First-principles data

[PET-OMat-S (machine-learned potential)] cubic SrHfO3 [Pm-3m]: unit-cell volume (Z = 1) = 70.86 Å³, volume per atom = 14.17 Å³
[DFT (PBE)] monoclinic yttrium sesquioxide: volume of the conventional unit cell (Z = 6) = 419.3 Å³, volume per atom = 13.98 Å³
[DFT (PBE)] α′-CoFe: unit cell volume (Z = 1) = 23.17 Å³
[rVV10] As3SeS2Cl3 [R3]: conventional cell volume (hexagonal axes) = 637.7 Å³, number of atoms in the cell = 27, volume per atom = 23.62 Å³
[DFT (PBEsol)] Ag2 Bi1 Ca2 Sb1 [Pmc21, #26]: unit cell volume (Z = 2) = 297.6 Å³
[DFT (PBEsol)] Co1 Mn4 Ta5 [P4/mmm, #123]: unit cell volume (Z = 1) = 138.9 Å³
[r2SCAN meta-GGA] Bi2 F7 Rb1 [Cmmm, #65]: cell volume V (20 atoms) = 381.8 Å³, volume per atom = 19.09 Å³
[r2SCAN+D3(BJ)-ATM] ordered In0.75Al0.25P [P-43m, #215]: volume of the unit cell (8 atoms) = 192.4 Å³, volume per atom = 24.05 Å³
[vdW-DF-C09] manganese monoselenide [Cmc21, #36]: cell volume = 189.1 Å³, number of atoms in the cell = 8
[HSE06 hybrid DFT] C6 Cr23 [Fm-3m, #225]: conventional cell volume (116 atoms) = 1397 Å³
[PET-OMAD-S (machine-learned potential)] 15R-SiC [R3m]: cell volume V (hexagonal axes) = 310.5 Å³, number of atoms in the cell = 30
[PET-MAD-S 1.6+D3(BJ) (machine-learned potential)] nitrate of potash [R32, #155]: cell volume (hexagonal axes) = 251.5 Å³, number of formula units Z = 3, volume per atom = 16.77 Å³
[r2SCAN meta-GGA] V4FeO4 [I4/m]: unit-cell volume = 185.6 Å³, number of formula units Z = 2, volume per atom = 10.31 Å³
[r2SCAN+rVV10] Ho2 I9 Rb3 [P63/m, #176]: unit cell volume (28 atoms) = 1597 Å³
[r2SCAN meta-GGA] C3 Nb2 Ti1 [Immm, #71]: cell volume V (12 atoms) = 130.8 Å³
[r2SCAN meta-GGA] MoRhCu [Imm2]: unit cell volume = 81.43 Å³, number of atoms in the cell = 6
[r2SCAN+D4] As1 Cu1 O3 [R-3, #148]: volume of the conventional unit cell (hexagonal axes) = 310.5 Å³, number of atoms in the cell = 30
[PBE+U] Gd3 O7 Ru1 [Cmcm, #63]: unit cell volume = 591.8 Å³, number of formula units Z = 4
[TM] C2 Cs1 Pt1 Rb1 [P3m1, #156]: unit cell volume (Z = 1) = 135.8 Å³
[DFT (PBEsol)] Al3 As1 Ga4 P6 [R3m, #160]: volume of the unit cell (hexagonal axes) = 864.7 Å³, number of atoms in the cell = 42
[DFT (PBEsol)] zincblende indium monoantimonide: cell volume V = 277.4 Å³, number of formula units Z = 4
[PET-OMAD-S (machine-learned potential)] elpasolite caesium silver indium chloride: unit cell volume = 1119 Å³, number of formula units Z = 4
[BEEF-vdW] Ni1 Ti7 [I4/mmm, #139]: unit cell volume = 258.9 Å³, number of atoms in the cell = 16
[r2SCAN meta-GGA] antiperovskite Ti3InC: unit-cell volume (Z = 1) = 75.85 Å³